Calculated properties

| Formula | Symmetry | Theory | Result |
|---|---|---|---|
| K2Ca(TeO3)2 | R-3m, no. 166 | r2SCAN shifted to the HSE06 gap | n(0) 1.79; high-frequency dielectric constant 3.22; index of refraction at 589 nm 1.83; Δn (long-wavelength limit) 0.162; optical anisotropy Δn (589 nm) 0.181; Abbe no. 29 |
| C8H12N6O6 | P21/c, no. 14 | r2SCAN+rVV10 shifted to the HSE06 gap | n(0) 2.17; high-frequency dielectric constant 4.69; Δn (long-wavelength limit) 0.623; optical anisotropy Δn (589 nm) 6.211; direct optical absorption onset E_onset at 1 μm⁻¹ 1.52 eV |
| Ba2MnMoO6 | R-3m, no. 166 | r2SCAN+U shifted to the HSE06 gap | n(0) 2.30; high-frequency dielectric constant 5.29; index of refraction at 589 nm 2.77; Δn (long-wavelength limit) 0.068; optical anisotropy Δn (589 nm) 0.177; direct optical absorption onset E_onset at 1 μm⁻¹ 2.05 eV |
| SrAg2F8 | I422 | r2SCAN shifted to the HSE06 gap | n(0) 1.66; high-frequency dielectric constant 2.75; index of refraction at 589 nm 1.70; Δn (long-wavelength limit) 0.142; optical anisotropy Δn (589 nm) 0.159; Abbe no. 22 |
| C16H28Cl2N4PdS2 | P-1 | r2SCAN+rVV10 shifted to the HSE06 gap | n(0) 1.72; high-frequency dielectric constant 2.95; index of refraction at 589 nm 1.75; Δn (long-wavelength limit) 0.095; optical anisotropy Δn (589 nm) 0.099; Abbe no. 36 |
| SnV3S6 | P63/mcm, no. 193 | r2SCAN shifted to the HSE06 gap | n(0) 4.21; high-frequency dielectric constant 17.7; index of refraction at 589 nm 3.32; Δn (long-wavelength limit) 0.427; optical anisotropy Δn (589 nm) 0.410; direct optical absorption onset E_onset at 1 μm⁻¹ 0.58 eV |
| BiHg4S2Cl5 | P21, no. 4 | r2SCAN shifted to the HSE06 gap + SOC | n(0) 2.31; high-frequency dielectric constant 5.31; index of refraction at 589 nm 2.48; Δn (long-wavelength limit) 0.155; optical anisotropy Δn (589 nm) 0.193; direct optical absorption onset E_onset at 1 μm⁻¹ 2.67 eV |
| Cs3La3CeS8 | R-3m, no. 166 | r2SCAN+rVV10 shifted to the HSE06 gap | n(0) 2.10; high-frequency dielectric constant 4.42; index of refraction at 589 nm 2.23; Δn (long-wavelength limit) 0.139; optical anisotropy Δn (589 nm) 0.196; direct optical absorption onset E_onset at 1 μm⁻¹ 2.75 eV |
| Li3V5O10 | P-1, no. 2 | r2SCAN+U shifted to the HSE06 gap | n(0) 2.21; high-frequency dielectric constant 4.86; index of refraction at 589 nm 2.39; Δn (long-wavelength limit) 0.318; optical anisotropy Δn (589 nm) 0.486; direct optical absorption onset E_onset at 1 μm⁻¹ 2.44 eV |
| CuScOTe | P4/nmm, no. 129 | r2SCAN shifted to the HSE06 gap | n(0) 3.07; high-frequency dielectric constant 9.45; index of refraction at 589 nm 3.64; Δn (long-wavelength limit) 0.006; optical anisotropy Δn (589 nm) 0.153; direct optical absorption onset E_onset at 1 μm⁻¹ 2.11 eV |
| Ba3MgTiWO9 | P63mc, no. 186 | r2SCAN shifted to the HSE06 gap | n(0) 2.06; high-frequency dielectric constant 4.26; index of refraction at 589 nm 2.11; Δn (long-wavelength limit) 0.016; optical anisotropy Δn (589 nm) 0.017; Abbe no. 29 |
| AgBePO4 | I-4, no. 82 | r2SCAN shifted to the HSE06 gap | n(0) 1.67; high-frequency dielectric constant 2.79; index of refraction at 589 nm 1.69; Δn (long-wavelength limit) 0.003; optical anisotropy Δn (589 nm) 0.003; Abbe no. 68 |